Calculated properties

Compound  Symmetry  System  Functional  Result
RbAgI2  Cmcm  -  r2SCAN+rVV10  convex hull distance ΔE_hull 23 meV atom⁻¹; E_coh 2.71 eV/atom; calculated density 4.67 g cm⁻³; ΔH_f (incl. SOC) -0.967 eV/atom
C13H8BrNOS  P21  -  r2SCAN+rVV10  average Bader charge of C 0.02 e; average Bader charge of H 0.09 e; average Bader charge of O -1.32 e; average Bader charge of N -1.28 e; average Bader charge of S 1.77 e; average Bader charge of Br -0.08 e
NiAuPd3Al  P-6m2  on the lattice of NiAuPd3In  optPBE-vdW  D(E) averaged from about 0.2 eV below to about 0.2 eV above E_F 0.544 states/eV per atom
Ba4In2Te2Se5  P4/mbm  -  r2SCAN+rVV10  electron effective mass 2.20 m₀